Computed values

formula	symmetry	functional	remark	result
RhSn6Ir3S6	R-3	r²SCAN	-	calculated density 7.85 g/cm3; energy relative to competing phases -1 meV/atom; crystal binding energy relative to isolated atoms 4.58 eV per atom
a-Zr0.79La0.21OxNy (N/(N+O) = 0.11)	-	r2SCAN+rVV10	a learned potential made the glass	mass density (ρ) 5.67 g/cm3